* ZnPt$_3$Ba$_2$Si$_4$ (No. 115): r2SCAN meta-GGA size of the Zn NMR quadrupolar coupling C$_Q$ 4.53 MHz, highest nuclear quadrupole resonance frequency of zinc 1.36 MHz
* BeCa$_2$Si$_2$O$_7$ (No. 113): r2SCAN meta-GGA position of the strongest Raman peak 911 cm⁻¹, percent area of the most intense Raman band 35, scattering efficiency per unit path length and solid angle of the strongest Raman peak 28 ×10⁻⁹ per cm per sr, total Raman scattering efficiency S 80 ×10⁻⁹ per cm per sr, directionally averaged high-frequency permittivity 2.85
* NbEuNaKO$_5$ (No. 129): r2SCAN meta-GGA Pugh's ductility index (B/G) 2.00, speed of sound (longitudinal) 5.34 km/s, v$_t$ 2.92 km/s, average sound velocity 3.26 km/s, Debye temperature θ$_D$ 396 K, minimum phonon thermal conductivity 1.0 W/m·K
* C$_{26}$H$_{26}$Br$_2$CuN$_6$O$_2$S$_2$ (No. 2): HSE06 hybrid DFT maximum magnitude of the atomic-sphere moment μ(Cu) 0.75 Bohr magnetons
* V$_2$Mg$_3$O$_5$ (No. 166): r²SCAN+U shear modulus 124 GPa, elastic modulus 299 GPa
* Ag$_2$SrSiS$_4$ (No. 23): r2SCAN meta-GGA formation energy from the elements -1.02 eV atom⁻¹
* InAu$_2$Mg$_8$ (No. 44): r2SCAN meta-GGA hyperbolic spectral bandwidth Δ(ħω) 0.00 eV, mean ε2 over 800–2500 nm (interband only, no Drude term) 43
* Sr3LuIrO6 (R-3c): r2SCAN meta-GGA mean Bader effective charge Q$_B$ of Sr 1.58 e, mean Bader effective charge Q$_B$ of Lu 2.06 e, mean Bader effective charge Q$_B$ of Ir 1.23 e, mean Bader effective charge Q$_B$ of O -1.34 e